- Hg$_3$CdSe$_4$ [I$\bar{4}$2m]: LDA unit cell volume 444.2 Å³, number of atoms in the cell 16
- Ta$_5$B$_6$ [Cmmm]: r²SCAN cell volume V (Z = 2) 234.1 Å³, volume per atom 10.64 Å³
- Rb6PdGe2S8 [P-1]: rev-vdW-DF2 cell volume 509.7 Å³, number of formula units Z 1
- CoLuS [F$\bar{4}$3m]: GGA-PBE unit cell volume (12 atoms) 194.9 Å³